First-principles data

AlGaAg2Se2S2 (C2) was studied in DFT-r2SCAN, where its unit-cell volume (16 atoms) equals 367.2 Å³.

lead platinum oxide (PbPtO2) (Imma) was studied in r2SCAN+rVV10, where its unit-cell volume equals 242.1 Å³ and its number of formula units Z equals 4.

rhodium germanide (Rh5Ge) (C2/m) was studied in DFT-PBEsol, where its cell volume V (Z = 2) equals 162.9 Å³ and its volume per atom equals 13.57 Å³.

intermetallic MnCoNi6 (Pmm2) was studied in MEAM (force field), where its unit cell volume equals 89.37 Å³ and its number of atoms in the cell equals 8.

Within r2SCAN+rVV10, potassium strontium nickel germanide (KSr2Ni5Ge5) (Amm2) is found to have a cell volume V of 495.0 Å³ and a number of formula units Z of 2.

Within DFT-PBE, rocksalt hafnium(III) nitride (Fm-3m) is found to have a cell volume (Z = 4) of 92.10 Å³.

Within DFT-PBE, ordered Ta0.5Nb0.5N (P-6m2) is found to have a volume of the conventional unit cell (8 atoms) of 87.51 Å³.

Within r2SCAN+rVV10, scandium zirconium nitride (Sc2ZrN) (Immm) is found to have a cell volume of 145.6 Å³ and a number of atoms in the cell of 8.